DFT results

formula & space group & functional & remark & magnetic moment [μB per formula unit] \\
\hline
FePd3Cu & Cmcm & DFT-PBEsol & - & 4.00 \\
VTaKCl7 & P42/mmc, no. 131 & r2SCAN+rVV10 & - & 0.00 \\
Pd3Co2 & R-3m, no. 166 & DFT-r2SCAN & - & 4.79 \\
Mn4CoPt & P21/m, no. 11 & DFT-HSE06 & another spin order may be lower & 19.12 \\
Ni2TiSi2O8 & Pc & r2SCAN+U & - & 0.00 \\
HfCrAl6 & P4/mmm & LDA (VWN) & other calculations of this phase find no net moment & 1.37 \\
AlAsO3 & R-3 & r2SCAN+D4 & - & 0.00 \\
NiRh2Ge & Fm-3m, no. 225 & DFT-r2SCAN & other calculations of this phase find no net moment & 1.26 \\
Os3FeY3NaO14 & R-3m, no. 166 & r2SCAN+U & - & 0.00 \\
spinel Ga2MgO4 & - & DFT-r2SCAN & - & 0.00 \\
CoFe & P4/nmm, no. 129 & DFT-r2SCAN & - & 4.7 \\
SrClF & P-62m, no. 189 & DFT-r2SCAN & - & 0.00 \\
Au2BaSiSe4 & I222, no. 23 & DFT-HSE06 & - & 0.00 \\
tetragonal RuNb & - & DFT-r2SCAN & the magnetic order is undecided & 0.4 \\
MnCuCs2Cl6 & C2/m, no. 12 & r2SCAN+U+rVV10 & the magnetic order is undecided & 0.00 \\
Ga3In2Na5O10 & I-4, no. 82 & r2SCAN+rVV10 & - & 0.00 \\